formula; space group; method; result
HfNTa; C2/m, monoclinic; DFT-r2SCAN; "mean Bader charge (Hf) 1.47 e; mean Bader charge (Ta) 0.41 e; mean Bader charge (N) -1.88 e"
In2MoNi9; P4/mmm, tetragonal; DFT-r2SCAN; "mean Bader charge (Mo) 0.79 e; mean Bader charge (Ni) -0.21 e; mean Bader charge (In) 0.53 e"